DFT results

HSE06 hybrid DFT gives a Cd vacancy defect (VCd) in Cu2CdGeTe3S (Cm) an acceptor ionization energy (0/−1) of 0.03 eV, a (0/−1) acceptor level below the conduction band of 0.73 eV, a (−1/−2) double acceptor level above the valence band of 0.11 eV and a (−1/−2) double acceptor level below the conduction band of 0.65 eV.
HSE06 hybrid DFT predicts that C on O's site in O1-NiO2 (P-3m1) (remark: further charges may be stable) has an acceptor ionization energy (0/−1) of 1.61 eV and a (0/−1) acceptor level below the conduction band of 0.87 eV.
r²SCAN+rVV10 with HSE06 band edges predicts that a Te atom occupying a Bi lattice site (TeBi) in Ca5Bi3F (I4/mcm) (Wyckoff position 8h (0.34, 0.84, 0)) has a (+1/0) donor level above the valence band of 0.42 eV and a donor ionization energy (+1/0) of 0.01 eV.
r²SCAN+rVV10 with HSE06 band edges predicts that a Sb-on-Al antisite defect (SbAl) in InAl4Sb5 (Imm2) (4d position, fractional coordinates 0, 0.2, 0.0) (remark: further charges may be stable) has a (+2/+1) double donor level above the valence band of 0.32 eV, a (+2/+1) double donor level below the conduction band of 1.28 eV, a (+1/0) donor level above the valence band of 0.72 eV and a donor ionization energy (+1/0) of 0.88 eV.
HSE06 hybrid DFT predicts that a Te-on-Cd antisite defect (TeCd) in Cd4Te3S (Pmn21) (on the 2a site, fractional coordinates 0, 0.83, 0.46) (remark: further charges may be stable) has a (+2/+1) double donor level above the valence band of 0.21 eV, a (+2/+1) double donor level below the conduction band of 1.43 eV, a (+1/0) donor level above the valence band of 0.58 eV, a donor ionization energy (+1/0) of 1.06 eV, a (0/−2) transition level above the valence band of 1.54 eV and a (0/−2) transition level below the conduction band of 0.10 eV.
r²SCAN with HSE06 band edges predicts that a C atom occupying an O lattice site (CO) in beta-Cs2I4O11 (reduced coordinates (0.06, 0.75, 0.72), position 4e) has a (+1/0) donor level above the valence band of 1.90 eV, a donor ionization energy (+1/0) of 2.43 eV, a (−1/−2) double acceptor level above the valence band of 3.08 eV and a (−1/−2) double acceptor level below the conduction band of 1.25 eV.
HSE06 hybrid DFT predicts that Ni on Cu's site in Cu2CdGeSe2S2 (Fmm2) has a (+1/0) donor level above the valence band of 0.51 eV and a donor ionization energy (+1/0) of 0.71 eV.
HSE06 hybrid DFT gives a Be vacancy defect (VBe) in antifluorite diberyllium carbide an acceptor ionization energy (0/−1) of 0.05 eV, a (0/−1) acceptor level below the conduction band of 1.86 eV, a (−1/−2) double acceptor level above the valence band of 0.19 eV and a (−1/−2) double acceptor level below the conduction band of 1.72 eV.
r²SCAN with HSE06 band edges gives a F atom occupying an O lattice site (FO) in double perovskite Sr2ZnMoO6 (I4/m) (Wyckoff position 8h (0.22, 0.3, 0)) (remark: further charges may be stable) a (+1/0) donor level above the valence band of 3.04 eV and a donor ionization energy (+1/0) of 0.60 eV.
r²SCAN+rVV10 with HSE06 band edges predicts that an In vacancy defect (VIn) in Ag2InAlTe4 (I-4) has a (−2/−3) triple acceptor level above the valence band of 0.84 eV and a (−2/−3) triple acceptor level below the conduction band of 0.68 eV.
HSE06 hybrid DFT gives a Ga atom occupying a Ge lattice site (GaGe) in KGeH3 (germylpotassium) (P21/m) a (+1/−1) transition level above the valence band of 2.07 eV and a (+1/−1) transition level below the conduction band of 1.04 eV.
DD-RSH-CAM predicts that a Mg atom occupying a Ga lattice site (MgGa) in Sc3GaO6 (R-3) (3b position, fractional coordinates 0, 0, 0.5) (remark: further charges may be stable) has a (+1/0) donor level above the valence band of 1.38 eV, a donor ionization energy (+1/0) of 6.44 eV, an acceptor ionization energy (0/−1) of 1.57 eV and a (0/−1) acceptor level below the conduction band of 6.25 eV.
DD-RSH-CAM predicts that an O vacancy defect (VO) in Rb2BaCr2O8 (R-3m) (remark: further charges may be stable) has a (+2/+1) double donor level above the valence band of 3.26 eV, a (+2/+1) double donor level below the conduction band of 3.48 eV, a (+1/0) donor level above the valence band of 4.19 eV and a donor ionization energy (+1/0) of 2.55 eV.
HSE06 hybrid DFT gives a Hf atom occupying an Al site (HfAl) in Al–N glass (50 at.% Al and 50 at.% N) (average over sites) (remark: this method failed its lab check in oxides; a learned potential made the glass) a (+1/0) donor level above the valence band of 3.01 eV, a donor ionization energy (+1/0) of 0.51 eV, an acceptor ionization energy (0/−1) of 3.03 eV and a (0/−1) acceptor level below the conduction band of 0.49 eV.
HSE06 hybrid DFT predicts that H at an interstitial site (H(i)) in Tl3VSe4 (I-43m) has a (+1/0) donor level above the valence band of 1.16 eV and a donor ionization energy (+1/0) of 1.14 eV.
r²SCAN with HSE06 band edges predicts that a K atom occupying a Ba lattice site (KBa) in BaCu2GeS4 (P3121) has an acceptor ionization energy (0/−1) of 0.10 eV and a (0/−1) acceptor level below the conduction band of 2.29 eV.
r²SCAN with HSE06 band edges gives a Li atom occupying a Ca lattice site (LiCa) in diopside-type CaMgGe2O6 an acceptor ionization energy (0/−1) of 1.48 eV and a (0/−1) acceptor level below the conduction band of 3.69 eV.
r²SCAN with HSE06 band edges gives a C atom occupying an O lattice site (CO) in β-tellurium(VI) oxide (remark: further charges may be stable) a (+4/+3) transition level above the valence band of 1.30 eV, a (+4/+3) transition level below the conduction band of 1.63 eV, a (+3/+2) triple donor level above the valence band of 1.81 eV, a (+3/+2) triple donor level below the conduction band of 1.12 eV, a (+2/+1) double donor level above the valence band of 2.55 eV and a (+2/+1) double donor level below the conduction band of 0.38 eV.
HSE06 hybrid DFT predicts that Nb on Hf's site in Ruddlesden-Popper Sr2HfO4 (I4/mmm) (remark: The perfect crystal gains by a distortion that a defect or a carrier set off in another calculation, so it is probably unstable at 0 K, and these numbers are for the undistorted form) has a (+1/0) donor level above the valence band of 3.84 eV, a donor ionization energy (+1/0) of 1.43 eV, an acceptor ionization energy (0/−1) of 4.62 eV, a (0/−1) acceptor level below the conduction band of 0.65 eV, a (−1/−2) double acceptor level above the valence band of 5.11 eV and a (−1/−2) double acceptor level below the conduction band of 0.16 eV.
r²SCAN+rVV10 with HSE06 band edges gives an I atom occupying a Te lattice site (ITe) in ZnTe (zinc telluride) (remark: further charges may be stable) a (+1/−1) transition level above the valence band of 2.25 eV and a (+1/−1) transition level below the conduction band of 0.07 eV.
r²SCAN with HSE06 band edges predicts that an I atom occupying a Se lattice site (ISe) in RhSbSe (P213) (remark: further charges may be stable) has a (+1/0) donor level above the valence band of 1.14 eV and a donor ionization energy (+1/0) of 0.05 eV.
r²SCAN with HSE06 band edges gives H at an interstitial site (H(i)) in CdZnGe2P4 (I-4) a (+1/−1) transition level above the valence band of 1.31 eV and a (+1/−1) transition level below the conduction band of 0.54 eV.
r²SCAN+rVV10 with HSE06 band edges predicts that an I atom occupying a Te lattice site (ITe) in SrCa2Te3 (Immm) (crystallographic position 4j, x/a = 0.5, y/b = 0, z/c = 0.17) (remark: further charges may be stable) has a (+1/0) donor level above the valence band of 2.29 eV and a donor ionization energy (+1/0) of 0.04 eV.
r2SCAN meta-GGA predicts that a N atom occupying an O lattice site paired with a Cu atom occupying a Zn lattice site (NO–CuZn) in ZnO (zinc monoxide) has an acceptor ionization energy (0/−1) of 1.02 eV.
DD-RSH-CAM gives a K atom occupying a Ba lattice site (KBa) in Ba4In2Te2Se5 (P4/mbm) (reduced coordinates (0, 0, 0.29), position 4e) (remark: further charges may be stable) an acceptor ionization energy (0/−1) of 0.45 eV and a (0/−1) acceptor level below the conduction band of 2.62 eV.
HSE06 hybrid DFT gives Ti on Al's site in Ca3Al3NbSi2O14 (P321) a (+1/0) donor level above the valence band of 4.36 eV, a donor ionization energy (+1/0) of 1.23 eV, an acceptor ionization energy (0/−1) of 4.70 eV and a (0/−1) acceptor level below the conduction band of 0.89 eV.
r2SCAN meta-GGA predicts that a Si atom occupying a Hf lattice site paired with a N atom occupying an O lattice site (SiHf–NO) in ferroelectric orthorhombic hafnium dioxide (remark: some electrons of N_O–Si_Hf(-3) may be the host's own; N_O–Si_Hf(-6) may not be converged; some electrons of N_O–Si_Hf(-6) may be the host's own) has a (−3/−6) transition level above the valence band of 4.95 eV.
HSE06 hybrid DFT gives a La vacancy defect (VLa) in α-La2WO6 (on the 2a site, fractional coordinates 0, 0.04, 0) (remark: further charges may be stable) an acceptor ionization energy (0/−1) of 1.67 eV, a (0/−1) acceptor level below the conduction band of 2.67 eV, a (−1/−3) transition level above the valence band of 1.76 eV and a (−1/−3) transition level below the conduction band of 2.58 eV.
r²SCAN with HSE06 band edges predicts that Sn on Ga's site in Ba2Ga6O11 (Pnnm) (site 2c at 0 0.5 0) (remark: further charges may be stable) has a (+1/0) donor level above the valence band of 4.51 eV and a donor ionization energy (+1/0) of 0.03 eV.
r²SCAN with HSE06 band edges predicts that an Al atom occupying a Zn lattice site (AlZn) in Sr9Cu2Zn4O14 (C2/m) (4i site at (0.39, 0, 0.8)) has a (+1/−1) transition level above the valence band of 3.32 eV and a (+1/−1) transition level below the conduction band of 0.31 eV.
r2SCAN meta-GGA predicts that a Sc atom occupying a Hf lattice site paired with a La atom occupying a Hf lattice site (ScHf–LaHf) in HfZrO4 (hafnium zirconate) (Pc) (ordered alloy structure) (remark: the host may rearrange around La_Hf–Sc_Hf(+1); the host may rearrange around La_Hf–Sc_Hf(0)) has a (+1/0) donor level above the valence band of -0.05 eV.
r²SCAN with HSE06 band edges predicts that As on Dy's site in Dy2O3 (Ia-3) (site 8a at 0 0 0) (remark: 4f levels left out) has a (+2/0) transition level above the valence band of 2.43 eV, a (+2/0) transition level below the conduction band of 3.05 eV, a (0/−2) transition level above the valence band of 4.33 eV and a (0/−2) transition level below the conduction band of 1.15 eV.